Within EAM (force field), FePd₅ [Cm] is found to have a unit cell volume of 171.9 Å³ and a number of atoms in the cell of 12.
La2Pd4AgSn3 [P-4m2] was studied in DFT-r2SCAN, where its unit cell volume (10 atoms) equals 224.2 Å³.
CsTlMnO₂ [C2/m] was studied in PBE+U, where its unit cell volume (20 atoms) equals 483.8 Å³.
Within DFT-PBEsol, W (tungsten) [Fd-3m] is found to have a unit cell volume (24 atoms) of 391.8 Å³ and a volume per atom of 16.33 Å³.
In₆AlGa₃P₂As₈ [C2] was studied in DFT-HSE06, where its unit cell volume (40 atoms) equals 1024 Å³ and its volume per atom equals 25.61 Å³.
Li₄Zn₄SbP₃ [P-43m] was studied in DFT-PBEsol, where its unit cell volume equals 198.9 Å³ and its number of formula units Z equals 1.
LiCuGa₂SeS₃ [Cm] was studied in DFT-r2SCAN, where its unit cell volume (16 atoms) equals 316.8 Å³.
Within DFT-r2SCAN, Ta₂Ni₅ [Ibam] is found to have a unit cell volume of 348.5 Å³, a number of formula units Z of 4 and a volume per atom of 12.45 Å³.
Within DFT-r2SCAN, La₃Pt₃PbBi₃ [R3c] is found to have a unit cell volume (hexagonal axes, 60 atoms) of 1608 Å³ and a volume per atom of 26.80 Å³.
Within DFT-HSE06, Fe₂CoPt₂Ni [P4mm] (remark: doubtful: the cell isn't fully relaxed) is found to have a unit cell volume of 80.24 Å³ and a number of atoms in the cell of 6.
Within r2SCAN+rVV10, IrC₄N₂H₄Br₂ [Cmmm] (remark: doubtful) is found to have a unit cell volume (Z = 2) of 317.7 Å³.
Within vdW-DF-cx, Ca2AuSi [Fm-3m] is found to have a unit cell volume of 362.0 Å³ and a number of atoms in the cell of 16.
Within rVV10, Al₂AsPSe₈ [C2] is found to have a unit cell volume of 645.2 Å³ and a number of atoms in the cell of 24.
NiPd₂Be₂ [I4/mmm] was studied in DFT-PBE, where its unit cell volume equals 111.9 Å³ and its number of atoms in the cell equals 10.
Cs₃Re₃S₄I₄ [Fm-3m] was studied in r2SCAN+rVV10, where its unit cell volume equals 3940 Å³ and its number of atoms in the cell equals 112.
Sc₂In₂GaN₅ [R-3m] was studied in DFT-r2SCAN, where its unit cell volume (hexagonal axes, 30 atoms) equals 343.9 Å³.